Formula, Space group, System, Method, Remark, Result
scandium tungstate (Sc2W3O12), "Pbcn, no. 60", p-type transport, HSE06, "The holes are so heavy that they may hop rather than move in bands, which the calculation assumes", S at carrier concentration 1e+18 cm⁻³ and T = 600 K 793 μV/K; S at carrier concentration 1e+19 cm⁻³ and T = 600 K 594 μV/K; S at carrier concentration 1e+20 cm⁻³ and T = 600 K 396 μV/K; S at carrier concentration 1e+21 cm⁻³ and T = 600 K 203 μV/K
wurtz-stannite Ag2CdSiS4, -, p-type transport, HSE06 + spin-orbit coupling, -, S at carrier concentration 1e+18 cm⁻³ and T = 600 K 623 μV/K; S at carrier concentration 1e+19 cm⁻³ and T = 600 K 426 μV/K; S at carrier concentration 1e+20 cm⁻³ and T = 600 K 238 μV/K; S at carrier concentration 1e+21 cm⁻³ and T = 600 K 95 μV/K
HgBeTe2, "I-42d, no. 122", conduction-band electrons, r2SCAN + spin-orbit coupling, -, S at carrier concentration 1e+18 cm⁻³ and T = 600 K -609 μV/K; S at carrier concentration 1e+19 cm⁻³ and T = 600 K -412 μV/K; S at carrier concentration 1e+20 cm⁻³ and T = 600 K -223 μV/K; S at carrier concentration 1e+21 cm⁻³ and T = 600 K -78 μV/K
double perovskite strontium yttrium niobate, -, p-type transport, HSE06 + spin-orbit coupling, "The holes are so heavy that they may hop rather than move in bands, which the calculation assumes", S at carrier concentration 1e+18 cm⁻³ and T = 600 K 864 μV/K; S at carrier concentration 1e+19 cm⁻³ and T = 600 K 666 μV/K; S at carrier concentration 1e+20 cm⁻³ and T = 600 K 468 μV/K; S at carrier concentration 1e+21 cm⁻³ and T = 600 K 270 μV/K
NdZnPO, "R-3m, no. 166", p-type transport, HSE06, -, S at carrier concentration 1e+18 cm⁻³ and T = 600 K 596 μV/K; S at carrier concentration 1e+19 cm⁻³ and T = 600 K 398 μV/K; S at carrier concentration 1e+20 cm⁻³ and T = 600 K 204 μV/K; S at carrier concentration 1e+21 cm⁻³ and T = 600 K 43 μV/K
AgZnInF6, P-31c, holes, r2SCAN + spin-orbit coupling, "The holes are so heavy that they may hop rather than move in bands, which the calculation assumes", S at carrier concentration 1e+18 cm⁻³ and T = 600 K 848 μV/K; S at carrier concentration 1e+19 cm⁻³ and T = 600 K 649 μV/K; S at carrier concentration 1e+20 cm⁻³ and T = 600 K 451 μV/K; S at carrier concentration 1e+21 cm⁻³ and T = 600 K 251 μV/K
Ca2Mg(PO4)2·2H2O, "P-1, no. 2", conduction-band electrons, r2SCAN + spin-orbit coupling, -, S at carrier concentration 1e+18 cm⁻³ and T = 600 K -492 μV/K; S at carrier concentration 1e+19 cm⁻³ and T = 600 K -297 μV/K; S at carrier concentration 1e+20 cm⁻³ and T = 600 K -123 μV/K
BaCu2P4, "Fddd, no. 70", p-type transport, HSE06 + spin-orbit coupling, -, S at carrier concentration 1e+18 cm⁻³ and T = 600 K -2 μV/K; S at carrier concentration 1e+19 cm⁻³ and T = 600 K 1 μV/K; S at carrier concentration 1e+20 cm⁻³ and T = 600 K 25 μV/K; S at carrier concentration 1e+21 cm⁻³ and T = 600 K 56 μV/K